Compound, Space group, System, Method, Result
La3Nb2N6, I4/mmm, "(001) surface plane, outermost layer N, subsurface La", r²SCAN, Δz of surface N (positive away from the slab center) -0.02 Å
B2 YRh, -, "(111) surface plane, outermost layer half a layer of Rh, subsurface Y", r²SCAN, Δz of surface Rh (positive away from the slab center) -0.52 Å
Mg2TeS, I-42d, "(001) surface plane, outermost layer half a layer of Mg, subsurface TeS", r2SCAN+rVV10, Δz of surface Mg (positive away from the slab center) -1.55 Å
Ti(CO3)2, P21/c, "(011) surface plane, outermost layer O (out of CO), subsurface C (out of CO) and O", r²SCAN, Δz of surface O (positive away from the slab center) -0.22 Å
PrAsSe, P4/nmm, "(100) surface plane, outermost layer PrAsSe, subsurface PrAsSe", r²SCAN, Δz of surface Pr (positive away from the slab center) -0.14 Å; Δz of surface As (positive away from the slab center) -0.11 Å; Δz of surface Se (positive away from the slab center) 0.23 Å
TaGe2, P6222, "(0001) surface, ending in TaGe2 over TaGe2", r²SCAN, Δz of surface Ta (positive away from the slab center) -0.13 Å; Δz of surface Ge (positive away from the slab center) 0.24 Å
Ag6CrSiO8, I41/amd, "(112) surface plane, outermost layer Ag, subsurface AgO2", r²SCAN, Δz of surface Ag (positive away from the slab center) -0.54 Å
thortveitite-type Mn2P2O7, C2/m, "(11-1) surface plane, outermost layer half a layer of O, subsurface half a layer of O and P", r2SCAN+U, Δz of surface O (positive away from the slab center) -0.61 Å